DFT results

| formula | space group | system | functional | remark | result |
|---|---|---|---|---|---|
| alpha-quartz SiO2 | P3221 | Li–Zr complex (Li_i–Zr_Si) | r2SCAN | the host may rearrange around Zr_Si–Li_i(-1); the host may rearrange around Li_i(-1) | binding energy E_b for Zr_Si[0] + Li_i[1−] -> (Zr_Si-Li_i)[1−] (energy cost of separating the pair) 1.24 eV |
| α-Al2O3 | R-3c | Cu–Zn complex (Cu_i–Zn_Al) | PBE0 | the host may rearrange around Zn_Al–Cu_i(-2); Zn_Al–Cu_i can rearrange into a lower defect; the host may rearrange around Cu_i(-1) | binding energy E_b for Zn_Al[1−] + Cu_i[1−] -> (Zn_Al-Cu_i)[2−] (energy cost of separating the pair) 0.17 eV |